monoclinic C₁₂H₁₂Cl₂CuN₈O₈ (space group No. 12) by r²SCAN+rVV10 -> density-of-states mass of conduction electrons 18 m_0, effective conduction band density of states (300 K) 2e+21 cm^-3, spacing of the two lowest conduction bands in the spin channel of the CBM 2.04 eV, separation between Ec↑ and Ec↓ 2.02 eV, effective mass (holes) 2.3 m_0, hole DOS effective mass 3.8 m_0
monoclinic MnNaRb₂O₄ (space group No. 11) by r²SCAN+U -> density-of-states mass of conduction electrons 8.3 m_0, effective conduction band density of states (300 K) 6e+20 cm^-3, spacing of the two lowest conduction bands in the spin channel of the CBM 0.00 eV, separation between Ec↑ and Ec↓ 0.77 eV, effective mass (holes) 9.5 m_0, hole DOS effective mass 6.7 m_0
monoclinic RuCdRbCl₆ (space group No. 5) by r²SCAN+rVV10 -> density-of-states mass of conduction electrons 6.6 m_0, effective conduction band density of states (300 K) 4.3e+20 cm^-3, spacing of the two lowest conduction bands in the spin channel of the CBM 0.00 eV, separation between Ec↑ and Ec↓ 1.35 eV, effective mass (holes) 11 m_0, hole DOS effective mass 7.9 m_0
trigonal MgN₂O₆ (space group No. 164) by r²SCAN+rVV10 -> density-of-states mass of conduction electrons 1.2 m_0, effective conduction band density of states (300 K) 3.4e+19 cm^-3, energy difference between the first and second conduction bands 1.47 eV, effective mass (holes) 2.3 m_0, hole DOS effective mass 2.7 m_0, effective DOS Nv (T = 300 K) 1.1e+20 cm^-3
monoclinic KNi₃P₃O₁₁ (space group No. 14) by r²SCAN+U -> density-of-states mass of conduction electrons 31 m_0, effective conduction band density of states (300 K) 4.3e+21 cm^-3, spacing of the two lowest conduction bands in the spin channel of the CBM 0.00 eV, effective mass (holes) 20 m_0, hole DOS effective mass 11 m_0, effective DOS Nv (T = 300 K) 9.3e+20 cm^-3
cubic SnCuIrHf (space group No. 216) by DFT-r2SCAN -> density-of-states mass of conduction electrons 3.5 m_0, effective conduction band density of states (300 K) 1.6e+20 cm^-3, energy difference between the first and second conduction bands 1.23 eV, effective mass (holes) 0.43 m_0, hole DOS effective mass 2.9 m_0, effective DOS Nv (T = 300 K) 1.3e+20 cm^-3
rhombohedral PuPb₂AgO₆ (space group No. 146) by DFT-r2SCAN -> density-of-states mass of conduction electrons 24 m_0, effective conduction band density of states (300 K) 2.9e+21 cm^-3, spacing of the two lowest conduction bands in the spin channel of the CBM 0.01 eV, effective mass (holes) 5.7 m_0, hole DOS effective mass 10 m_0, effective DOS Nv (T = 300 K) 8.1e+20 cm^-3
monoclinic ordered Mg₀.₅Cd₀.₅S (space group No. 12) by DFT-r2SCAN -> density-of-states mass of conduction electrons 0.40 m_0, effective conduction band density of states (300 K) 6.3e+18 cm^-3, energy difference between the first and second conduction bands 0.07 eV, effective mass (holes) 1.2 m_0, hole DOS effective mass 4.4 m_0, effective DOS Nv (T = 300 K) 2.4e+20 cm^-3
orthorhombic MnCaGeO₄ (space group No. 62) by r²SCAN+U -> density-of-states mass of conduction electrons 0.43 m_0, effective conduction band density of states (300 K) 7e+18 cm^-3, spacing of the two lowest conduction bands in the spin channel of the CBM 1.10 eV, effective mass (holes) 13 m_0, hole DOS effective mass 16 m_0, effective DOS Nv (T = 300 K) 1.6e+21 cm^-3
orthorhombic SnCa₂Se₄ (space group No. 65) by r²SCAN+rVV10 -> density-of-states mass of conduction electrons 0.36 m_0, effective conduction band density of states (300 K) 5.4e+18 cm^-3, energy difference between the first and second conduction bands 2.27 eV, effective mass (holes) 0.59 m_0, hole DOS effective mass 0.76 m_0, effective DOS Nv (T = 300 K) 1.7e+19 cm^-3
monoclinic ordered In₀.₅Ga₁.₅O₃ (space group No. 8) by DFT-r2SCAN -> density-of-states mass of conduction electrons 0.25 m_0, effective conduction band density of states (300 K) 3.2e+18 cm^-3, energy difference between the first and second conduction bands 3.76 eV, effective mass (holes) 1.9 m_0, hole DOS effective mass 7.2 m_0, effective DOS Nv (T = 300 K) 4.8e+20 cm^-3
monoclinic Li₃As₁₁ (space group No. 8) by DFT-r2SCAN -> density-of-states mass of conduction electrons 0.29 m_0, effective conduction band density of states (300 K) 4e+18 cm^-3, energy difference between the first and second conduction bands 0.56 eV, effective mass (holes) 0.66 m_0, hole DOS effective mass 0.64 m_0, effective DOS Nv (T = 300 K) 1.3e+19 cm^-3